Calculated properties

Q: What does PET-OMat-S+D3(BJ) (machine-learned potential) give for Zn₃Hg₃SeTe₅ in Pmm2?
A: The min. optical phonon freq. at Γ (imag. as negative) is 11.79 1/cm, the lattice thermal conductivity (κ_xx + κ_yy + κ_zz)/3 at 300 K is 0.602 W/(m K) and the average lattice thermal conductivity of the isotopically pure crystal at 300 K is 0.608 W/(m K).

Q: What does PET-OMat-S (machine-learned potential) give for ScPtAg2 in P4/mmm (at 10 GPa)?
A: The min. optical phonon freq. at Γ (imag. as negative) is 88.77 1/cm.

Q: What does hybrid DFT (HSE06) give for Si3C in C2/m?
A: The min. optical phonon freq. at Γ (imag. as negative) is 23.12 1/cm.

Task: estimate the DFT (r2SCAN) result for TiSiC₂ in R3m (+2% equibiaxial strain in (0001)).
Answer: min. optical phonon freq. at Γ (imag. as negative) 98.17 1/cm, mean electronic dielectric constant ε_∞ 11.90 and polarization-averaged long-wavelength refractive index 3.449

Task: estimate the PET-OMat-S (machine-learned potential) result for Zn3Y6Al2In in Immm.
Answer: min. optical phonon freq. at Γ (imag. as negative) 50.44 1/cm

Q: What does DFT (PBEsol) give for Ti₂Te in P6₃/mmc (at the lattice parameters of Pt₂Te)?
A: The min. optical phonon freq. at Γ (imag. as negative) is -68.97 1/cm.

Q: What does DFT (r2SCAN) give for MgCdZn₂Se₄ in Pmm2?
A: The min. optical phonon freq. at Γ (imag. as negative) is 42.51 1/cm, the lattice thermal conductivity (κ_xx + κ_yy + κ_zz)/3 at 300 K is 7.135 W/(m K) and the average lattice thermal conductivity of the isotopically pure crystal at 300 K is 7.399 W/(m K).

Q: What does r2SCAN+D3(BJ) give for Bi2S2Te in C2/m?
A: The min. optical phonon freq. at Γ (imag. as negative) is 44.29 1/cm.

Task: estimate the DFT (r2SCAN) result for argyrodite Li₆PO₅Cl.
Answer: min. optical phonon freq. at Γ (imag. as negative) -99.11 1/cm, mean electronic dielectric constant ε_∞ 2.593, polarization-averaged long-wavelength refractive index 1.610 and linear birefringence (e-ray index minus o-ray index) 0.000

Q: What does hybrid DFT (HSE06) give for SrPd in R-3m?
A: The min. optical phonon freq. at Γ (imag. as negative) is 66.61 1/cm.

Task: estimate the CHGNet 0.3.0 (machine-learned potential) result for Fe₅NiGa₂ in I4/mmm (-2% equibiaxial strain in (100)).
Answer: min. optical phonon freq. at Γ (imag. as negative) -73.25 1/cm

Task: estimate the PET-MAD-S 1.6 (machine-learned potential) result for CsLiSnBr4Cl2 in C2 (-3% biaxial strain in the (001) plane).
Answer: min. optical phonon freq. at Γ (imag. as negative) 30.16 1/cm

Q: What does hybrid DFT (HSE06) give for CuNi₂AuN in P4/mmm?
A: The min. optical phonon freq. at Γ (imag. as negative) is 127.5 1/cm.

Q: What does rVV10 give for tin monoxide in Pmn2₁?
A: The min. optical phonon freq. at Γ (imag. as negative) is 94.42 1/cm.

Q: What does DFT (PBEsol) give for NiIn₂ in Fm-3m (+1% equibiaxial strain in (001))?
A: The min. optical phonon freq. at Γ (imag. as negative) is 134.1 1/cm.

Q: What does r2SCAN+D3(BJ) give for Lu₄S₃O₄ in Amm2?
A: The min. optical phonon freq. at Γ (imag. as negative) is 85.73 1/cm, the mean electronic dielectric constant ε_∞ is 5.850 and the polarization-averaged long-wavelength refractive index is 2.419.

Q: What does hybrid DFT (HSE06) give for BaSrAuAs in F-43m?
A: The min. optical phonon freq. at Γ (imag. as negative) is 59.49 1/cm.

Q: What does DFT (PBEsol) give for NbCo2Cu in Fm-3m (-1.5% biaxial strain in the (001) plane)?
A: The min. optical phonon freq. at Γ (imag. as negative) is 203.4 1/cm.

Q: What does revPBE0 give for BeHgZnTe₃ in Imm2?
A: The min. optical phonon freq. at Γ (imag. as negative) is 32.63 1/cm.

Q: What does DFT (r2SCAN) give for Rb2NaGaI4 in P2/m (at 4 GPa)?
A: The min. optical phonon freq. at Γ (imag. as negative) is 20.54 1/cm, the mean electronic dielectric constant ε_∞ is 3.973 and the polarization-averaged long-wavelength refractive index is 1.993.

Task: estimate the WC result for Cd₂Mg₂S₃Se in Pmm2.
Answer: min. optical phonon freq. at Γ (imag. as negative) 45.03 1/cm

Q: What does DFT (r2SCAN) give for Ag₃NbS₃Se in R3m?
A: The min. optical phonon freq. at Γ (imag. as negative) is 41.11 1/cm, the lattice thermal conductivity (κ_xx + κ_yy + κ_zz)/3 at 300 K is 2.187 W/(m K), the lattice contribution to the thermal conductivity normal to the c axis at 300 K is 2.099 W/(m K), the phonon thermal conductivity along the c-axis at 300 K is 2.362 W/(m K) and the average lattice thermal conductivity of the isotopically pure crystal at 300 K is 2.191 W/(m K).

Q: What does EAM (force field) give for Co₂Pt₂CuAl in P4mm (remark: doubtful: it relaxed to a cell whose proportions differ from the given one's by over 8%)?
A: The min. optical phonon freq. at Γ (imag. as negative) is 61.49 1/cm.

Task: estimate the PET-OMat-S (machine-learned potential) result for Ca₂Bi₃ in Immm.
Answer: min. optical phonon freq. at Γ (imag. as negative) 28.18 1/cm